First-principles data

## tetragonal Ba₃BN₃ in P4/mmm, No. 123
r²SCAN+rVV10 results
unit cell volume: 145.5 Å³
number of atoms in the cell: 7
volume per atom: 20.78 Å³

## rhombohedral ordered Mg₀.₈Zn₀.₂O in R3̄m, No. 166
MACE-MPA-0 (machine-learned potential) results
unit cell volume (hexagonal axes, 30 atoms): 292.5 Å³

## orthorhombic CuSi in Pnma, No. 62
DFT (r2SCAN) results
unit cell volume: 216.8 Å³
number of atoms in the cell: 16
volume per atom: 13.55 Å³

## cubic Sr₄S₃Se in Pm3̄m, No. 221
SCAN+rVV10 results
unit cell volume: 224.9 Å³
number of formula units Z: 1